Calculated properties

HSE06 hybrid DFT gives Zn2Hg2SeTe3 [P3m1] (-2.4% biaxial strain in the (10-10) plane) a calculated direct band gap of 0.364 eV, an E<sub>strain</sub> of 9.432 meV atom⁻¹ and a ⟨σ<sub>∥</sub>⟩ (tension positive) of -2.032 GPa.